First-principles data

Compound & Symmetry & Case & Theory & Volume [Å³ per atom] \\
\hline
ordered AuIn$_{0.5}$Ga$_{0.5}$Te$_2$ & I-4 & at a pressure of 8 GPa & r²SCAN+SOC & 28 \\
Pb$_5$SnTe$_6$ & C2/m & biaxially strained by +1.5% in the (100) plane & r²SCAN+rVV10 & 34 \\